crystal  space group  system  method  (0/−) level relative to the valence band maximum [eV]  (0/−) level's depth below the conduction band minimum [eV]  (−/2−) level relative to the valence band maximum [eV]  (−/2−) level's depth below the conduction band minimum [eV]
4H-SiC  P63mc  B on Si's site next to vanadium (V, which isn't a vacancy) on Si's site  HSE  1.53  1.61  2.47  0.67